Compound & Space group & Method & Remark & Result \\
\hline
NiCo2GeSi2 & P4mm & PBEsol & - & cell volume 66.99 Å³; number of atoms in the cell 6 \\
CaBiO$_2$Cl & P2$_1$/m & r²SCAN+rVV10 & - & unit cell volume (Z = 2) 193.9 Å³; volume per atom 19.39 Å³ \\
Li$_2$In$_2$GeS$_6$ & Cc & B3LYP & - & unit cell volume 1075 Å³; number of formula units Z 4 \\
Er$_2$Mo$_2$C$_3$ & C2/m & r2SCAN & - & conventional cell volume (Z = 2) 202.2 Å³ \\
CsRb3Li4Si2O8 & P1 & r2SCAN & - & conventional cell volume 261.9 Å³; number of formula units Z 1 \\
cubic GaMo$_4$S$_8$ & - & PBEsol & - & volume of the conventional unit cell 903.8 Å³; number of atoms in the cell 52 \\
YAgW2O8 & C2/m & r2SCAN & - & cell volume 609.6 Å³; number of formula units Z 4; volume per atom 12.70 Å³ \\
CsAsTeO$_6$ & Imma & r2SCAN & - & volume of the unit cell 481.0 Å³; number of formula units Z 4; volume per atom 13.36 Å³ \\
B2 IrAl & - & PBE & - & cell volume 27.42 Å³; number of atoms in the cell 2 \\
K$_4$Au$_4$SeS$_3$ & Pm & r2SCAN & - & cell volume V (12 atoms) 379.5 Å³ \\
Sc$_2$N & P$\bar{3}$m1 & PBEsol & - & conventional cell volume (Z = 1) 47.37 Å³ \\
YZrSb$_2$ & C2/m & HSE12 & - & volume of the unit cell (Z = 2) 213.5 Å³ \\
MoBr$_3$ & Pmmn & r²SCAN+D3 & - & cell volume V (Z = 4) 464.5 Å³; volume per atom 29.03 Å³ \\
CuSiSb$_2$ & P4/mmm & PBEsol & - & unit cell volume (Z = 1) 77.89 Å³ \\
TaWCu$_2$ & Pm & PBEsol & - & cell volume V 56.04 Å³; number of atoms in the cell 4; volume per atom 14.01 Å³ \\
Rb$_4$AgAuAs$_2$ & C2/m & r²SCAN+rVV10 & - & unit cell volume (16 atoms) 508.6 Å³; volume per atom 31.79 Å³ \\
InBiSSe$_2$ & P3m1 & rev-vdW-DF2 & - & volume of the conventional unit cell (Z = 1) 132.6 Å³ \\
CaTa$_2$O$_6$ & C2/m & MACE-MPA-0+D3(BJ) (machine-learned potential) & - & conventional cell volume 250.3 Å³; number of formula units Z 2 \\
PdSi & P63/mmc & PBE & - & conventional cell volume (4 atoms) 63.73 Å³ \\
Al3SbP2 & Cc & PBE & - & volume of the conventional unit cell (Z = 4) 565.5 Å³ \\
TiSSe & P-3m1 & rev-vdW-DF2 & - & volume of the unit cell (12 atoms) 245.8 Å³; volume per atom 20.48 Å³ \\
tellurobismuthite (Bi$_2$Te$_3$) & - & r²SCAN+D4 & - & unit-cell volume (hexagonal axes) 531.6 Å³; number of atoms in the cell 15; volume per atom 35.44 Å³ \\
C$_{22}$F$_{14}$ & C2/m & r²SCAN+rVV10 & - & volume of the conventional unit cell 848.9 Å³; number of atoms in the cell 72 \\
ScNiSi$_3$ & Cmmm & PBE & - & cell volume V 306.2 Å³; number of atoms in the cell 20 \\
AlCo$_2$Ni & P2$_1$/m & PET-OMat-S (machine-learned potential) & - & unit-cell volume (8 atoms) 91.95 Å³ \\
VRuRhPt & Pmmm & r2SCAN & - & unit cell volume (4 atoms) 55.01 Å³ \\
GeBiSbSe$_4$ & Pm & r²SCAN+rVV10 & - & volume of the conventional unit cell (14 atoms) 373.3 Å³; volume per atom 26.67 Å³ \\
Rb$_2$AgBi & Cmcm & r²SCAN+rVV10 & - & unit cell volume (16 atoms) 617.3 Å³; volume per atom 38.58 Å³ \\
Ca2FeMoO6 & P21/c & PBEsol & doubtful & conventional cell volume (20 atoms) 214.0 Å³; volume per atom 10.70 Å³ \\
CO$_2$ & C2 & PET-OMAD-S (machine-learned potential) & - & unit cell volume (24 atoms) 220.9 Å³; volume per atom 9.204 Å³ \\
In$_5$Sn$_2$ & C2/m & MACE-MPA-0 (machine-learned potential) & doubtful: it relaxed to a cell whose proportions differ from the given one's by over 8% & unit cell volume (14 atoms) 383.5 Å³ \\
CsRbFeBr$_4$ & P$\bar{1}$ & r²SCAN+U+rVV10 & - & cell volume 499.0 Å³; number of atoms in the cell 14; volume per atom 35.64 Å³ \\